Task: estimate the DFT (PBE) result for alpha-quartz GeO2 [P3_121, no. 152].
Answer: volume of the conventional unit cell 126.3 Å³, number of formula units Z 3 and volume per atom 14.03 Å³

Q: What does r²SCAN+U give for Ni3UO6 [I4/mmm]?
A: The conventional cell volume (Z = 4) is 449.6 Å³.

Task: estimate the SevenNet-l3i5 (machine-learned potential) result for ordered Ta0.25Nb0.75O2 [Cmmm, no. 65].
Answer: unit-cell volume 294.0 Å³ and number of atoms in the cell 24

Task: estimate the DFT (PBEsol) result for AlScY2S6 [R3, no. 146].
Answer: unit-cell volume (hexagonal axes, 30 atoms) 636.5 Å³

Q: What does PET-OMAD-S (machine-learned potential) give for otavite (CdCO3) [R-3c]?
A: The volume of the conventional unit cell (hexagonal axes, 30 atoms) is 343.0 Å³.

Q: What does DFT (r2SCAN) give for CuNiTi [I4mm, no. 107]?
A: The cell volume is 75.72 Å³, the number of formula units Z is 2 and the volume per atom is 12.62 Å³.

Q: What does MACE-MPA-0 (machine-learned potential) give for Hf2SrBaO6 [I-42m, no. 121]?
A: The volume of the conventional unit cell is 288.5 Å³ and the number of formula units Z is 2.

Task: estimate the PET-OMat-S (machine-learned potential) result for ZrTb3P4 [Cmmm, no. 65].
Answer: volume of the unit cell 347.0 Å³ and number of formula units Z 2